Computed values

r2SCAN predicts that ordered In0.25Al0.75BO3 (space group R32) (T = 300 K) has a cubic forces at classical thermal displacements percent of harmonic of 11, a four phonon percent of heat carrying phonons scattering of 4 and a tunnelling percent of conductivity of 6. r2SCAN+rVV10 gives melt-quenched amorphous Se50Te35Ge15 (remark: a learned potential made the glass) a density of 4.80 g/cm³. r2SCAN predicts that La2CF (space group R-3m) has a free path beyond which half of the heat is carried at 300 K by the Boltzmann equation in r2SCAN of 15.6 nm and a share of the heat-carrying phonons' scattering that is by four-phonon collisions at 300 K by the Boltzmann equation in r2SCAN of 13.0 %. r2SCAN gives La3Pd12Sn (space group P4/mmm) an interband ε2 (0.5 eV) of 43, an interband ε2 (0.75 eV) of 24, an interband ε2 (1 eV) of 15, an interband ε2 (1.25 eV) of 14, an interband ε2 (1.5 eV) of 19 and an interband ε2 (2 eV) of 19. r2SCAN predicts that ordered ZnGa0.5Al4.5 (space group P4/mmm) has a volume of 16 Å³ per atom. r2SCAN gives TmIrSn (space group P-62m) (remark: metallic, and in good metals electrons carry most of the heat) an electronic thermal conductivity by Wiedemann Franz at 300 K of 16 W/(m K), a bulk over shear modulus of 2.79, a longitudinal sound speed of 3.92 km/s, a transverse sound speed of 1.93 km/s, a mean sound speed of 2.16 km/s, a Debye temperature of 236 K and a minimum lattice thermal conductivity of 0.58 W/(m K). r2SCANh predicts that delta-YH2 has a formation energy of -0.8 eV per atom. In the lab, it shows a formation enthalpy of -54 kcal/mol (298.15 K). r2SCAN gives Ra2PrBiO6 (space group R-3) a nearest neighbours (Bi–O) of 2.11 Å, a nearest neighbours (Pr–O) of 2.35 Å and a nearest neighbours (Ra–O) of 2.90 Å.